Calculated properties

Ga2ZnSr2 (space group #12); DFT (r2SCAN) (remark: metallic, and in good metals electrons carry most of the heat); Pugh's ratio B/G 1.63; longitudinal wave speed c_L 3.76 km s⁻¹; transverse wave speed c_T 2.19 km s⁻¹; mean sound velocity v_m 2.42 km s⁻¹; Debye temp. 243 K; κ_min 0.51 W/(m K)
rock-salt GdP; DFT (r2SCAN) (remark: metallic, and in good metals electrons carry most of the heat); Pugh's ratio B/G 1.40; longitudinal wave speed c_L 5.02 km s⁻¹; transverse wave speed c_T 3.04 km s⁻¹; mean sound velocity v_m 3.36 km s⁻¹; Debye temp. 348 K; κ_min 0.75 W/(m K)
InNi4Ti3 (space group #123); DFT (r2SCAN) (remark: metallic, and in good metals electrons carry most of the heat); Pugh's ratio B/G 3.35; longitudinal wave speed c_L 5.53 km s⁻¹; transverse wave speed c_T 2.55 km s⁻¹; mean sound velocity v_m 2.88 km s⁻¹; Debye temp. 357 K; κ_min 1.0 W/(m K)
Bi4Sc2Ba3 (space group #12); r²SCAN+rVV10; Pugh's ratio B/G 1.86; longitudinal wave speed c_L 2.70 km s⁻¹; transverse wave speed c_T 1.51 km s⁻¹; mean sound velocity v_m 1.68 km s⁻¹; Debye temp. 148 K; κ_min 0.28 W/(m K)
pyrite-type Ir3Te8 (space group #148); r²SCAN+rVV10 (remark: metallic, and in good metals electrons carry most of the heat); Pugh's ratio B/G 1.36; longitudinal wave speed c_L 4.01 km s⁻¹; transverse wave speed c_T 2.44 km s⁻¹; mean sound velocity v_m 2.70 km s⁻¹; Debye temp. 277 K; κ_min 0.59 W/(m K)
Hf2Zr3TiN6 (space group C2/m); DFT (r2SCAN) (remark: metallic, and in good metals electrons carry most of the heat); Pugh's ratio B/G 1.66; longitudinal wave speed c_L 7.27 km s⁻¹; transverse wave speed c_T 4.20 km s⁻¹; mean sound velocity v_m 4.66 km s⁻¹; Debye temp. 615 K; κ_min 1.7 W/(m K)
WNbTa3 (space group #12); DFT (r2SCAN) (remark: metallic, and in good metals electrons carry most of the heat); Pugh's ratio B/G 3.41; longitudinal wave speed c_L 4.40 km s⁻¹; transverse wave speed c_T 2.02 km s⁻¹; mean sound velocity v_m 2.28 km s⁻¹; Debye temp. 261 K; κ_min 0.70 W/(m K)
TaScSr2S6 (space group #14); DFT (r2SCAN); Pugh's ratio B/G 1.90; longitudinal wave speed c_L 5.45 km s⁻¹; transverse wave speed c_T 3.03 km s⁻¹; mean sound velocity v_m 3.37 km s⁻¹; Debye temp. 355 K; κ_min 0.80 W/(m K)
SrAg3O4 (space group Pm-3n); DFT (r2SCAN) (remark: metallic, and in good metals electrons carry most of the heat); Pugh's ratio B/G 3.81; longitudinal wave speed c_L 4.96 km s⁻¹; transverse wave speed c_T 2.19 km s⁻¹; mean sound velocity v_m 2.47 km s⁻¹; Debye temp. 305 K; κ_min 0.90 W/(m K)
LaSrBa2Se4 (space group #10); r²SCAN+rVV10 (remark: metallic, and in good metals electrons carry most of the heat); Pugh's ratio B/G 1.74; longitudinal wave speed c_L 4.10 km s⁻¹; transverse wave speed c_T 2.34 km s⁻¹; mean sound velocity v_m 2.60 km s⁻¹; Debye temp. 243 K; κ_min 0.48 W/(m K)
CsGa3(SeO3)2F6 (space group P63mc); DFT (r2SCAN); Pugh's ratio B/G 1.47; longitudinal wave speed c_L 4.12 km s⁻¹; transverse wave speed c_T 2.46 km s⁻¹; mean sound velocity v_m 2.72 km s⁻¹; Debye temp. 330 K; κ_min 0.83 W/(m K)
RuScSbO6 (space group #102); DFT (r2SCAN); Pugh's ratio B/G 2.17; longitudinal wave speed c_L 7.74 km s⁻¹; transverse wave speed c_T 4.14 km s⁻¹; mean sound velocity v_m 4.62 km s⁻¹; Debye temp. 611 K; κ_min 1.8 W/(m K)
Ir5Ti4Hf (space group #123); DFT (r2SCAN) (remark: metallic, and in good metals electrons carry most of the heat); Pugh's ratio B/G 2.66; longitudinal wave speed c_L 4.99 km s⁻¹; transverse wave speed c_T 2.50 km s⁻¹; mean sound velocity v_m 2.80 km s⁻¹; Debye temp. 336 K; κ_min 0.90 W/(m K)
Y4PTe2S (space group #10); r²SCAN+rVV10 (remark: metallic, and in good metals electrons carry most of the heat); Pugh's ratio B/G 1.59; longitudinal wave speed c_L 5.13 km s⁻¹; transverse wave speed c_T 3.00 km s⁻¹; mean sound velocity v_m 3.33 km s⁻¹; Debye temp. 338 K; κ_min 0.72 W/(m K)
Cu44Sr7As23 (space group #225); DFT (r2SCAN) (remark: metallic, and in good metals electrons carry most of the heat); Pugh's ratio B/G 2.74; longitudinal wave speed c_L 4.40 km s⁻¹; transverse wave speed c_T 2.18 km s⁻¹; mean sound velocity v_m 2.45 km s⁻¹; Debye temp. 291 K; κ_min 0.78 W/(m K)
InSrBaSbO6 (space group #216); DFT (r2SCAN); Pugh's ratio B/G 1.74; longitudinal wave speed c_L 6.36 km s⁻¹; transverse wave speed c_T 3.63 km s⁻¹; mean sound velocity v_m 4.03 km s⁻¹; Debye temp. 499 K; κ_min 1.3 W/(m K)
AlAsO4 (space group #20); DFT (r2SCAN); Pugh's ratio B/G 0.59; longitudinal wave speed c_L 4.02 km s⁻¹; transverse wave speed c_T 2.90 km s⁻¹; mean sound velocity v_m 3.13 km s⁻¹; Debye temp. 377 K; κ_min 0.89 W/(m K)
LaGaSi (space group I41md); DFT (r2SCAN) (remark: metallic, and in good metals electrons carry most of the heat); Pugh's ratio B/G 1.51; longitudinal wave speed c_L 5.08 km s⁻¹; transverse wave speed c_T 3.01 km s⁻¹; mean sound velocity v_m 3.33 km s⁻¹; Debye temp. 352 K; κ_min 0.78 W/(m K)
Au2P2Se6 (space group #12); r²SCAN+rVV10 (remark: metallic, and in good metals electrons carry most of the heat); Pugh's ratio B/G 2.23; longitudinal wave speed c_L 2.54 km s⁻¹; transverse wave speed c_T 1.35 km s⁻¹; mean sound velocity v_m 1.50 km s⁻¹; Debye temp. 154 K; κ_min 0.34 W/(m K)
Ga4RhBa (space group #51); DFT (r2SCAN) (remark: metallic, and in good metals electrons carry most of the heat); Pugh's ratio B/G 1.94; longitudinal wave speed c_L 3.81 km s⁻¹; transverse wave speed c_T 2.11 km s⁻¹; mean sound velocity v_m 2.35 km s⁻¹; Debye temp. 253 K; κ_min 0.58 W/(m K)
LiUO2(AsO4)·4H2O (space group #85); r²SCAN+rVV10; Pugh's ratio B/G 2.39; longitudinal wave speed c_L 3.72 km s⁻¹; transverse wave speed c_T 1.93 km s⁻¹; mean sound velocity v_m 2.16 km s⁻¹; Debye temp. 293 K; κ_min 0.88 W/(m K)
Ti2ZnMgO6 (space group #15); DFT (r2SCAN); Pugh's ratio B/G 2.34; longitudinal wave speed c_L 6.66 km s⁻¹; transverse wave speed c_T 3.48 km s⁻¹; mean sound velocity v_m 3.89 km s⁻¹; Debye temp. 513 K; κ_min 1.5 W/(m K)
BaPr2CoS5 (space group I4/mcm); DFT (r2SCAN); Pugh's ratio B/G 1.80; longitudinal wave speed c_L 4.80 km s⁻¹; transverse wave speed c_T 2.71 km s⁻¹; mean sound velocity v_m 3.01 km s⁻¹; Debye temp. 312 K; κ_min 0.69 W/(m K)
InLa6Sb2Te3 (space group #12); r²SCAN+rVV10 (remark: metallic, and in good metals electrons carry most of the heat); Pugh's ratio B/G 1.93; longitudinal wave speed c_L 3.85 km s⁻¹; transverse wave speed c_T 2.13 km s⁻¹; mean sound velocity v_m 2.38 km s⁻¹; Debye temp. 217 K; κ_min 0.43 W/(m K)